Simulation summary

Calculations on Hf<sub>3</sub>AgC [Cmcm, no. 63] with r2SCAN meta-GGA yield a shortest Hf–C bond length of 2.26 Å and a shortest Hf–Ag bond length of 2.86 Å.

Calculations on ScZrAuIn [P4mm, no. 99] with r2SCAN meta-GGA yield a shortest Sc–Au bond length of 2.90 Å, a shortest Zr–Au bond length of 2.99 Å and a shortest Zr–In bond length of 3.13 Å.